At the DFT (r2SCAN) level, GaIrS (Pmn2_1) shows a refractive indices for light polarised (along a) of 3.961, a refractive indices for light polarised (along b) of 4.068 and a refractive indices for light polarised (along c) of 4.367.
According to DFT (r2SCAN), MgIn2TiO6 (R3) has a refractive indices for light polarised (across c) of 2.160 and a refractive indices for light polarised (along c) of 2.074.
According to r2SCAN and r2SCAN+rVV10, AsS2 (C2) has a refractive indices for light polarised (along z) of 2.283, a refractive indices for light polarised (along b) of 2.723 and a refractive indices for light polarised (along a) of 3.003.
At the r2SCAN and r2SCAN+rVV10 level, WMo2Te6 (P3m1) shows a refractive indices for light polarised (across c) of 4.214 and a refractive indices for light polarised (along c) of 2.630.
At the DFT (r2SCAN) level, NaLa(SO4)2·H2O (P3_121) shows a refractive indices for light polarised (across c) of 1.579 and a refractive indices for light polarised (along c) of 1.628. Measurements on NaLa(SO4)2·H2O (P3121) find a refractive index of 1.564 (single crystal, at 589 nm, in the basal plane) and a refractive index of 1.586 (single crystal, at 589 nm, along c).
According to r2SCAN and r2SCAN+U, CoInTeO6 (P312) has a refractive indices for light polarised (across c) of 2.320 and a refractive indices for light polarised (along c) of 2.042.
According to DFT (r2SCAN), SrB4O7 (Pmn2_1) has a refractive indices for light polarised (along a) of 1.739, a refractive indices for light polarised (along b) of 1.741 and a refractive indices for light polarised (along c) of 1.743. As measured, SrB4O7 (Pmn21) has a refractive index of 1.7353 (at 589 nm, middle principal value).
At the DFT (r2SCAN) level, rhombohedral alite (Ca3SiO5) shows a refractive indices for light polarised (across c) of 1.763 and a refractive indices for light polarised (along c) of 1.746. Experimentally, Ca3SiO5 (R3m) has a refractive index of 1.722 (hexagonal, at 589 nm, in the basal plane) and a refractive index of 1.716 (hexagonal, at 589 nm, along c).
At the DFT (r2SCAN) level, SrCa2WO6 (R3) shows a refractive indices for light polarised (across c) of 1.954 and a refractive indices for light polarised (along c) of 1.924.
According to DFT (r2SCAN), Sm3CuSiS7 (P6_3) has a refractive indices for light polarised (across c) of 2.641 and a refractive indices for light polarised (along c) of 2.572.
At the DFT (r2SCAN) level, Ag2SiO3 (P212121) shows a refractive indices for light polarised (along a) of 2.072, a refractive indices for light polarised (along b) of 2.106 and a refractive indices for light polarised (along c) of 2.074.
According to DFT (r2SCAN), Zn2SiO4 (I-42d) has a refractive indices for light polarised (across c) of 1.801 and a refractive indices for light polarised (along c) of 1.780. As measured, Zn2SiO4 (willemite, R-3) has a refractive index of 1.691 (single crystal, at 589 nm, in the basal plane) and a refractive index of 1.72 (single crystal, at 589 nm, along c).
At the DFT (r2SCAN) level, BiMgO3 (R3) shows a refractive indices for light polarised (across c) of 2.296 and a refractive indices for light polarised (along c) of 2.168.
According to DFT (r2SCAN), ZrSnGe2O7 (C2) has a refractive indices for light polarised (at θ = 5° from z and φ = 180° from x) of 2.001, a refractive indices for light polarised (along b) of 2.044 and a refractive indices for light polarised (at θ = 85° from z and φ = 0° from x) of 2.107.